Simulation summary

## Sr2ZrPd3Sb4 (space group P-4m2)
DFT-r2SCAN results
PDOS(E_F) of strontium 4d orbitals per eV per atom of Sr: 0.24
PDOS(E_F) of zirconium 4d orbitals per eV per atom of Zr: 2.12
PDOS(E_F) of palladium 4d orbitals per eV per atom of Pd: 0.15
PDOS(E_F) of antimony 5s orbitals per eV per atom of Sb: 0.018
PDOS(E_F) of antimony 5p orbitals per eV per atom of Sb: 0.13

## CaRu4B4 (space group P4_2/n)
DFT-r2SCAN results
PDOS(E_F) of calcium 3d orbitals per eV per atom of Ca: 0.29
PDOS(E_F) of ruthenium 4d orbitals per eV per atom of Ru: 1.42
PDOS(E_F) of boron 2p orbitals per eV per atom of B: 0.21

## Nb2Fe6B (space group I4/mmm)
DFT-r2SCAN results
PDOS(E_F) of niobium 4d orbitals per eV per atom of Nb: 0.62
PDOS(E_F) of iron 3d orbitals per eV per atom of Fe: 0.77
PDOS(E_F) of boron 2p orbitals per eV per atom of B: 0.16

## Mg2ZnAl2 (space group P4/mbm)
DFT-r2SCAN results
PDOS(E_F) of zinc 3d orbitals per eV per atom of Zn: 0.010
PDOS(E_F) of aluminum 3p orbitals per eV per atom of Al: 0.32

## SrLa2Ni2 (space group P4/mbm)
DFT-r2SCAN results
PDOS(E_F) of strontium 4d orbitals per eV per atom of Sr: 0.80
PDOS(E_F) of lanthanum 5d orbitals per eV per atom of La: 1.22
PDOS(E_F) of lanthanum 4f orbitals per eV per atom of La: 0.091
PDOS(E_F) of nickel 3d orbitals per eV per atom of Ni: 0.32

## La2Pd6SiB (space group R-3m)
DFT-r2SCAN results
PDOS(E_F) of lanthanum 5d orbitals per eV per atom of La: 0.78
PDOS(E_F) of lanthanum 4f orbitals per eV per atom of La: 0.090
PDOS(E_F) of palladium 4d orbitals per eV per atom of Pd: 0.41
PDOS(E_F) of silicon 3p orbitals per eV per atom of Si: 1.44
PDOS(E_F) of boron 2p orbitals per eV per atom of B: 0.42

## Co8Rh2Pt (space group C2/m)
DFT-r2SCAN results
PDOS(E_F) of cobalt 3d orbitals per eV per atom of Co: 0.74
PDOS(E_F) of rhodium 4d orbitals per eV per atom of Rh: 0.66
PDOS(E_F) of platinum 5d orbitals per eV per atom of Pt: 0.33

## YAl2Sn (space group P4/mmm)
DFT-r2SCAN results
PDOS(E_F) of yttrium 4d orbitals per eV per atom of Y: 0.52
PDOS(E_F) of aluminum 3p orbitals per eV per atom of Al: 0.32
PDOS(E_F) of tin 5s orbitals per eV per atom of Sn: 0.11
PDOS(E_F) of tin 5p orbitals per eV per atom of Sn: 0.31

## Ca2Pd4AgSn3 (space group P-4m2)
DFT-r2SCAN results
PDOS(E_F) of calcium 3d orbitals per eV per atom of Ca: 0.33
PDOS(E_F) of palladium 4d orbitals per eV per atom of Pd: 0.26
PDOS(E_F) of silver 4d orbitals per eV per atom of Ag: 0.052
PDOS(E_F) of tin 5s orbitals per eV per atom of Sn: 0.048
PDOS(E_F) of tin 5p orbitals per eV per atom of Sn: 0.65

## Ti2TaW (space group Imma)
DFT-r2SCAN results
PDOS(E_F) of titanium 3d orbitals per eV per atom of Ti: 1.30
PDOS(E_F) of tantalum 5d orbitals per eV per atom of Ta: 1.02
PDOS(E_F) of tungsten 5d orbitals per eV per atom of W: 0.72

## YbHf2H7 (space group I4mm)
DFT-r2SCAN results
PDOS(E_F) of ytterbium 5d orbitals per eV per atom of Yb: 0.058
PDOS(E_F) of ytterbium 4f orbitals per eV per atom of Yb: 0.14
PDOS(E_F) of hafnium 5d orbitals per eV per atom of Hf: 0.22
PDOS(E_F) of hydrogen 1s orbitals per eV per atom of H: 0.002

## Y3CO2 (space group Immm)
DFT-r2SCAN results
PDOS(E_F) of yttrium 4d orbitals per eV per atom of Y: 0.34
PDOS(E_F) of carbon 2p orbitals per eV per atom of C: 0.081
PDOS(E_F) of oxygen 2p orbitals per eV per atom of O: 0.038

## Hf2ZrRu5B2 (space group P4/mbm)
DFT-r2SCAN results
PDOS(E_F) of hafnium 5d orbitals per eV per atom of Hf: 0.52
PDOS(E_F) of zirconium 4d orbitals per eV per atom of Zr: 0.31
PDOS(E_F) of ruthenium 4d orbitals per eV per atom of Ru: 0.63
PDOS(E_F) of boron 2p orbitals per eV per atom of B: 0.19

## Zr3Rh2IrGa3 (space group P-62m)
DFT-r2SCAN results
PDOS(E_F) of zirconium 4d orbitals per eV per atom of Zr: 0.61
PDOS(E_F) of rhodium 4d orbitals per eV per atom of Rh: 0.34
PDOS(E_F) of iridium 5d orbitals per eV per atom of Ir: 0.58
PDOS(E_F) of gallium 4s orbitals per eV per atom of Ga: 0.018
PDOS(E_F) of gallium 4p orbitals per eV per atom of Ga: 0.42

## La4IrPtI2 (space group P2/m)
r²SCAN+rVV10 results
PDOS(E_F) of lanthanum 5d orbitals per eV per atom of La: 0.79
PDOS(E_F) of lanthanum 4f orbitals per eV per atom of La: 0.10
PDOS(E_F) of iridium 5d orbitals per eV per atom of Ir: 0.047
PDOS(E_F) of platinum 5d orbitals per eV per atom of Pt: 0.034
PDOS(E_F) of iodine 5p orbitals per eV per atom of I: 0.049

## MoPt6Cu (space group P4/mmm)
DFT-r2SCAN results
PDOS(E_F) of molybdenum 4d orbitals per eV per atom of Mo: 1.16
PDOS(E_F) of platinum 5d orbitals per eV per atom of Pt: 0.70
PDOS(E_F) of copper 3d orbitals per eV per atom of Cu: 0.22